Crystal	Symmetry	System	Functional	Remark	Result
RuAl₄	No. 114	-	r2SCAN	-	volume 15.7 Å³/atom
Ca₃InAs₃	No. 62	-	r2SCAN+rVV10	-	field gradient Vzz (In) -1.80 ×10²¹ V/m²; field gradient's asymmetry (In) 0.55; quadrupole coupling size (In) 33.6 MHz; highest NQR line (In) 5.46 MHz
(130) CaTi₂O₄ surface	No. 63	-	r2SCAN+rVV10	-	surface energy 1.32 J/m2
Ta2VO6	P42/mnm	-	r2SCAN+U and HSE06	-	highest polar longitudinal frequency 829 cm-1
Zn₂GeSiN₄	No. 82	phosphorus substitutional on silicon, in equilibrium with the phases into which the crystal would decompose	r2SCAN with HSE06 band edges	-	formation energy with Fermi level at valence band top (charge +1) -2.26 eV; formation energy with Fermi level at valence band top (charge 0) 1.70 eV
Au₈AlGe₂	No. 71	-	r2SCAN	-	plasma frequency 5.03 eV; rms Fermi velocity 7.91 ×10⁵ m/s; resistivity times mean free path 16.3 ×10⁻¹⁶ Ω m²; lowest plasma frequency 4.18 eV; highest plasma frequency 5.82 eV; resistivity times mean free path along best axis 12.3 ×10⁻¹⁶ Ω m²
Sr₂CaBi₂	No. 164	at 300 K	r2SCAN+rVV10	-	cubic forces at classical thermal displacements percent of harmonic 20; four phonon percent of heat carrying phonons scattering 10; tunnelling percent of conductivity 8
Y2SCl4	C2/c	-	r2SCAN	-	electron density of states mass 3.3 m_e; effective density of conduction states at 300 K 1.5e+20 per cm³; distance to the next conduction band 0.00 eV; hole mass 2.2 m_e; hole density of states mass 6.7 m_e; effective density of valence states at 300 K 4.4e+20 per cm³
FeRuPtAl	No. 216	-	r2SCAN	-	plasma frequency 4.38 eV; rms Fermi velocity 5.44 ×10⁵ m/s; resistivity times mean free path 18.6 ×10⁻¹⁶ Ω m²; spin polarisation of current 75 %
Y₄Pd₃Al₁₆	No. 123	-	PBEsol	-	shear modulus 61 GPa; Young's modulus 151 GPa
Li₂CdSiSe₄	No. 82	-2.4% uniaxial strain along [100]	PBEsol	-	volume 23.6 Å³/atom
CuIrF₆	No. 2	-	PBEsol+U	-	electronic permittivity 3.66; ionic permittivity 2.76; refractive index 1.91; birefringence 0.197; reflectance below the gap 0.098; electronic polarisability 11.2 Å³ per formula unit
Ag₂CdGeSeTe₃	No. 8	-	r2SCAN	without LO-TO splitting	highest zone-center phonon frequency 239 cm-1
Ba₆S₅Te	No. 12	-	SevenNet-0 (machine-learned potential)	-	lowest optical phonon at the zone centre (negative if imaginary) 50.65 cm⁻¹
CaLa2Ag9	R-3m	-	r2SCAN	-	states at the Fermi level per eV per atom of its element (Ca 3d) 0.40; states at the Fermi level per eV per atom of its element (La 5d) 1.62; states at the Fermi level per eV per atom of its element (La 4f) 0.22; states at the Fermi level per eV per atom of its element (Ag 4d) 0.057
Rh5Ir3	P4/mmm	-	r2SCAN	-	elastic constant (C11) 595 GPa; elastic constant (C12) 141 GPa; elastic constant (C13) 218 GPa; elastic constant (C33) 505 GPa; elastic constant (C44) 222 GPa; elastic constant (C66) 151 GPa
LiZn₃S₃Cl	No. 31	-	r2SCAN+rVV10	-	formation energy -1.22 eV/atom
MgHfF₆	No. 148	on the lattice of MgTiF6	r2SCAN	without LO-TO splitting	highest zone-center phonon frequency 654 cm-1
UO₂(SeO₃) (uranyl selenite)	No. 11	(10-1) face, terminated by 2 O, with O₂Se beneath, from the bulk band edges	HSE06	-	surface ionization energy 9.12 eV
tetragonal palladous oxide	No. 131	-	r2SCAN with spin–orbit coupling	The undoped crystal's own electrons and holes change the coefficient by 10 μV/K or more up to 10²¹ per cm³ at 300 K, up to 10²¹ at 600 K and up to 10²¹ at 900 K, and the second set's often at heavier doping and lower temperature too. Those values hang on the overlap, and on giving electrons and holes the same relaxation time. r2SCAN can close a real gap	undoped Seebeck coefficient with scattering by density of states (300 K) -12 μV/K; undoped Seebeck coefficient with scattering by density of states (600 K) -23 μV/K; undoped Seebeck coefficient with scattering by density of states (900 K) -34 μV/K
MgAl10O16	R3m	-	GW (G₀W₀@r2SCAN)	-	calculated smallest direct gap 7.734 eV
CoIrGe₂	No. 31	+2% uniaxial strain along [010]	PBEsol	-	volume 14.2 Å³/atom
K₃Sc₂MoO₆	No. 12	-	r2SCAN+U	-	distance to the next valence band of its spin 0.07 eV
ordered Ga₀.₇₅Al₀.₂₅N	No. 8	aluminum vacancy, in the growth that favours it most	r2SCAN with HSE06 band edges	-	formation energy with Fermi level at valence band top (charge +3) 5.26 eV; formation energy with Fermi level at valence band top (charge +2) 6.10 eV; formation energy with Fermi level at valence band top (charge 0) 7.17 eV; formation energy with Fermi level at valence band top (charge -1) 8.85 eV; formation energy with Fermi level at valence band top (charge -2) 10.82 eV; formation energy with Fermi level at valence band top (charge -3) 13.52 eV
Rb₂Th₂S₅	No. 64	at 600 K	r2SCAN+rVV10	-	frequency below which heat is carried in 100 nm grains (50%) 37 cm-1; frequency below which heat is carried in 100 nm grains (90%) 130 cm-1
a-Se₀.₈₃Si₀.₁₇	-	-	r2SCAN with HSE06's shift	a learned potential made the glass; this method failed a lab check: Tauc gap, between like materials	calculated Tauc gap 1.763 eV
MgYAu₂	No. 225	-	SCAN+rVV10	-	density of states within about 0.2 eV of the Fermi level 0.451 states/eV per atom; mean Fermi velocity 8.624 10⁵ m/s
Sc3TiRh2	P4mm	-	r2SCAN	-	lowest optical phonon at the zone centre (negative if imaginary) 73.37 cm⁻¹
LaScSi₃	No. 63	-	r2SCAN	-	bulk modulus 94 GPa
CaV₃(P₂O₇)₂	No. 14	-	r2SCAN+U	-	formation energy -2.64 eV/atom
HgGe2S4	I4/m	-	r2SCAN+rVV10	-	quadrupole coupling size (S) 28.0 MHz; highest NQR line (S) 14.7 MHz
RuRh2Ga3	P4/mmm	-	PET-MAD-S 1.6 (machine-learned potential)	-	formation energy -0.64 eV/atom